{"compound": "CuAlTe2", "space_group": "Cmmm", "method": "r²SCAN", "conventional cell volume [Å³]": 461.8, "number of formula units Z": 4}
{"compound": "cubic ZrGa3", "space_group": "Pm-3m, cubic", "method": "r²SCAN", "conventional cell volume [Å³]": 68.51, "number of formula units Z": 1}
{"compound": "rhombohedral Sr2Au9Bi", "space_group": "R-3m, rhombohedral", "method": "r²SCAN", "conventional cell volume (hexagonal axes, Z = 3) [Å³]": 780.1}
{"compound": "trigonal GePbCSn", "space_group": "P3m1, trigonal", "method": "PBE", "conventional cell volume [Å³]": 186.9, "number of formula units Z": 2, "volume per atom [Å³]": 23.36}
{"compound": "scheelite-type potassium tetraoxotechnetate(VII)", "space_group": "I41/a, tetragonal", "method": "r²SCAN", "conventional cell volume (24 atoms) [Å³]": 403.9, "volume per atom [Å³]": 16.83}
{"compound": "orthorhombic Ba3O2(O2)", "space_group": "Pnnm, orthorhombic", "method": "r²SCAN", "conventional cell volume [Å³]": 273.4, "number of atoms in the cell": 14, "volume per atom [Å³]": 19.53}
{"compound": "monoclinic tantalum(IV) oxide", "space_group": "P21/c, monoclinic", "method": "PET-OMat-S (machine-learned potential)", "conventional cell volume (12 atoms) [Å³]": 143.9, "volume per atom [Å³]": 11.99}
{"compound": "Mg2Ge", "space_group": "P-62m", "method": "PBEsol", "conventional cell volume [Å³]": 178.5, "number of formula units Z": 3, "volume per atom [Å³]": 19.83}
{"compound": "tetragonal CoIn3", "space_group": "P42/mnm, tetragonal", "method": "PET-OMAD-S (machine-learned potential)", "conventional cell volume [Å³]": 321.2, "number of atoms in the cell": 16, "volume per atom [Å³]": 20.07}
{"compound": "FeBiO4", "space_group": "Cmmm", "method": "r²SCAN", "conventional cell volume (Z = 2) [Å³]": 145.2, "volume per atom [Å³]": 12.10}
{"compound": "trigonal Zr2S", "space_group": "P-3m1, trigonal", "method": "r²SCAN", "remark": "doubtful: two programs disagree under PBEsol", "conventional cell volume (Z = 1) [Å³]": 60.97}
{"compound": "hexagonal Ti3Co13", "space_group": "P-6m2, hexagonal", "method": "r²SCAN", "remark": "doubtful", "conventional cell volume [Å³]": 182.5, "number of atoms in the cell": 16}
{"compound": "hexagonal Na3Ca3AsSb2", "space_group": "P-62m, hexagonal", "method": "SCAN+rVV10", "remark": "doubtful: the cell isn't fully relaxed", "conventional cell volume (9 atoms) [Å³]": 244.2}
{"compound": "tetragonal NaBaAgHfSe4", "space_group": "I-4, tetragonal", "method": "HISS", "conventional cell volume (16 atoms) [Å³]": 469.2}
{"compound": "MoN2", "space_group": "P-6m2", "method": "r2SCAN+SOC", "conventional cell volume [Å³]": 28.35, "number of atoms in the cell": 3}
{"compound": "Ta4AlC3 MAX phase", "method": "r²SCAN", "conventional cell volume (Z = 2) [Å³]": 203.2}
{"compound": "monoclinic MoNbVSi6", "space_group": "P2, monoclinic", "method": "SevenNet-l3i5 (machine-learned potential)", "conventional cell volume [Å³]": 123.7, "number of atoms in the cell": 9, "volume per atom [Å³]": 13.74}
{"compound": "rhombohedral Ir4Ni", "space_group": "R-3m, rhombohedral", "method": "PET-OMat-S (machine-learned potential)", "conventional cell volume (hexagonal axes) [Å³]": 208.4, "number of formula units Z": 3}
{"compound": "Cd2Ga2O5", "space_group": "R3m", "method": "r²SCAN", "conventional cell volume (hexagonal axes) [Å³]": 338.0, "number of formula units Z": 3}
{"compound": "tetragonal Bi2IrCoO6", "space_group": "P4mm, tetragonal", "method": "rev-vdW-DF2", "conventional cell volume (10 atoms) [Å³]": 122.7, "volume per atom [Å³]": 12.27}
{"compound": "monoclinic Bi4Sb2Se9", "space_group": "Cm, monoclinic", "method": "PET-OMat-S+D3(BJ) (machine-learned potential)", "conventional cell volume [Å³]": 831.7, "number of atoms in the cell": 30}
{"compound": "Cd2ZnSeTe2", "space_group": "Imm2", "method": "PBEsol", "conventional cell volume (12 atoms) [Å³]": 356.9}
{"compound": "tetragonal Y10HfN12", "space_group": "I4/mmm, tetragonal", "method": "r²SCAN", "conventional cell volume [Å³]": 1346, "number of formula units Z": 4}
{"compound": "monoclinic HfZrTiS6", "space_group": "Cm, monoclinic", "method": "MACE-MPA-0+D3(BJ) (machine-learned potential)", "conventional cell volume (18 atoms) [Å³]": 377.2}
{"compound": "rhombohedral Rh4SiP", "space_group": "R-3m, rhombohedral", "method": "PET-OMat-S (machine-learned potential)", "conventional cell volume (hexagonal axes) [Å³]": 260.3, "number of formula units Z": 3}
{"compound": "Th4Rh4PbSn", "space_group": "Pmmm", "method": "r²SCAN", "conventional cell volume (10 atoms) [Å³]": 228.6}
{"compound": "cubic FeZn12", "space_group": "Im-3, cubic", "method": "PBEsol", "conventional cell volume (26 atoms) [Å³]": 367.4, "volume per atom [Å³]": 14.13}
{"compound": "cubic iron disilicide", "space_group": "Fm-3m, cubic", "method": "r2SCAN-L", "conventional cell volume (Z = 4) [Å³]": 153.7}
{"compound": "tetragonal RuGaAl", "space_group": "P4/nmm, tetragonal", "method": "r²SCAN", "conventional cell volume [Å³]": 83.04, "number of formula units Z": 2, "volume per atom [Å³]": 13.84}
{"compound": "tetragonal TlAuF4", "space_group": "I4/mcm, tetragonal", "method": "HSE06", "conventional cell volume (Z = 4) [Å³]": 481.0}
{"compound": "triclinic BeZnPb2Sb3P", "space_group": "P1, triclinic", "method": "PET-OMat-S (machine-learned potential)", "conventional cell volume [Å³]": 235.4, "number of formula units Z": 1}
{"compound": "tetragonal MnAg2AuS4", "space_group": "I-42m, tetragonal", "method": "r2SCAN+rVV10", "conventional cell volume [Å³]": 339.3, "number of atoms in the cell": 16}